DFT results

PBEsol predicts that ordered In0.5Sc0.5N (space group P-4m2, tetragonal) has a mean electron mass of 0.27 electron masses.
PBE+D3 predicts that cuprite copper(I) oxide (biaxially strained by +1% in the (001) plane, cell otherwise fixed) has a mean electron mass of 0.94 electron masses. Measurements on unstrained Cu2O (Pn-3m) find an electron mass of 0.96 m_e.
rev-vdW-DF2 gives Sn4S2SeTe (space group Pm) (-1% biaxial strain in the (100) plane) a mean electron mass of 0.25 electron masses.
LDA (VWN) predicts that 2H-SnS2 (space group P-3m1) (-3% biaxial strain in the (0001) plane) has a mean electron mass of 0.36 electron masses.
r2SCAN+rVV10 predicts that ordered Mg0.5Cd0.5O2H2 (space group P-3m1, trigonal) has a mean electron mass of 0.42 electron masses.
LDA predicts that Li8O6Pt (space group R-3, rhombohedral) has a mean electron mass of 3.15 electron masses.
PBEsol predicts that w-BN (space group P63mc) (+1.6% biaxial strain in the (11-20) plane) has a mean electron mass of 0.42 electron masses.
LDA predicts that In2N5Sc2Y (space group R3m, rhombohedral) ((0001) in-plane biaxial strain of +0.8%) has a mean electron mass of 0.35 electron masses.
r2SCAN predicts that rock-salt CaSe (space group Fm-3m) (at 3 GPa) has a mean electron mass of 0.38 electron masses.
r2SCAN gives LuZnGaO4 (space group P2/m) a mean electron mass of 0.34 electron masses.
PBEsol predicts that MgGeO3 (space group R-3c) has a mean electron mass of 0.31 electron masses.
r2SCAN predicts that AlK2S4Tl (space group I-4, tetragonal) has a mean electron mass of 0.69 electron masses.
PBE+D3 gives ordered Ge0.5Si0.5C (space group P-6m2, hexagonal) a mean electron mass of 0.50 electron masses.
TASK gives hexagonal lithium phosphide a mean electron mass of 0.32 electron masses.
PBEsol predicts that chalcopyrite-type LiN2P (P = 5 GPa) has a mean electron mass of 0.43 electron masses.
GLLB-SC predicts that AlCaHSi (space group P3m1, trigonal) (biaxially strained by -3% in the (0001) plane, cell otherwise fixed) has a mean electron mass of 0.37 electron masses.
r2SCAN+D3(BJ) predicts that γ-gallium selenide (space group R3m, rhombohedral) ((0001) in-plane biaxial strain of +2.4%) has a mean electron mass of 0.12 electron masses. Measurements on unstrained GaSe (phase not stated) find an electron mass of 0.17 m_e (in the basal plane, direct-gap conduction band minimum).
PBE predicts that indium fluoride (space group R-3c, rhombohedral) has a mean electron mass of 0.49 electron masses.
PBE gives zinc-blende AlP (space group F-43m) (at 1.5 GPa) a mean electron mass of 0.32 electron masses.
PBE+D3 gives rhombohedral indium(III) oxide (biaxially strained by -2.4% in the (0001) plane, cell otherwise fixed) a mean electron mass of 0.18 electron masses. Measurements on unstrained In2O3 (Ia-3) find an electron mass of 0.3 m_e (density-of-states).
r2SCAN+rVV10 gives GeSeTe3Zr (space group Pnma, orthorhombic) a mean electron mass of 0.86 electron masses.
r2SCAN gives CdO6SnTe (space group P312, trigonal) a mean electron mass of 0.28 electron masses.
PBEsol gives Li4ZrTiO6 (space group C2) a mean electron mass of 0.99 electron masses.
r2SCAN predicts that AsBiCd2O6 (space group Cmc21, orthorhombic) has a mean electron mass of 1.01 electron masses.